crystal; space group; theory; result
monoclinic PtAg₃; C2/m; N12; unit-cell volume (8 atoms) 131.5 Å³
corundum-type In2O3; R-3c; LAK; "volume of the unit cell (hexagonal axes) 394.4 Å³; number of atoms in the cell 30"
tetragonal MgHg₂Zn₂Te₅; I-4m2; DFT-HSE06; unit cell volume (20 atoms) 648.4 Å³
trigonal In₃P₂As; P-3m1; optB88-vdW; cell volume V (6 atoms) 133.6 Å³
tetragonal BeCu₂GeTe₄; I-4; DFT-r2SCAN; "unit-cell volume 409.8 Å³; number of formula units Z 2; volume per atom 25.61 Å³"
tetragonal LaPdGaN; P4/nmm; DFT (LDA); "volume of the unit cell (Z = 2) 133.9 Å³; volume per atom 16.73 Å³"
monoclinic La₂NiGe₂; C2/m; DFT-r2SCAN; "unit cell volume 459.2 Å³; number of formula units Z 4"
CaHCl; P63/mmc; PET-MAD-S 1.6 (machine-learned potential); "unit cell volume (Z = 2) 102.2 Å³; volume per atom 17.03 Å³"
Hf2FePtSb2; I-42d; r2SCAN+rVV10; "volume of the conventional unit cell 471.9 Å³; number of formula units Z 4"
monoclinic CsTm(SeO₃)Cl₂; P2₁/c; DFT-r2SCAN; unit cell volume (Z = 4) 789.4 Å³
orthorhombic VWB₄; Pmmm; DFT-HSE06; "conventional cell volume 49.07 Å³; number of formula units Z 1"
cubic RbMgBO₃; P2₁3; DFT-r2SCAN; "cell volume 333.6 Å³; number of atoms in the cell 24"